formula; space group; method; ΔEf [eV atom⁻¹]
ScFe2Si2; I4/mmm, #139; PBE; -0.6